First-principles data

Calculations on Na3O6Sr2Ta in Fddd, no. 70 with PBE0 yield a magnetic moment of 0.00 μB per formula unit. Calculations on MnRuSi in Pnma with r²SCAN yield a net magnetic moment of 0.00 μB/formula unit. With GGA-PBEsol, we obtain for Al4Mn in Im-3m, no. 229 a magnetic moment of 0.00 μB per formula unit. With r²SCAN, we obtain for C2Hf2NTa in R-3m, no. 166 a total spin moment of 0.00 μB per formula unit. Calculations on AgCeFrTe3 in P21/m, no. 11 with r2SCAN+rVV10 yield a total magnetic moment of 0.00 μB per formula unit. With r2SCAN+rVV10, we obtain for Rb2Cr2SnSe6 in C2/m a magnetic moment of 0.00 μB/formula unit. With GGA-PBE, we obtain for CO3V in R-3c, no. 167 a magnetic moment of 3.0 μB per formula unit. Calculations on Mo3Ni3C in Fd-3m with r²SCAN yield a net magnetic moment of 0.69 μB/formula unit.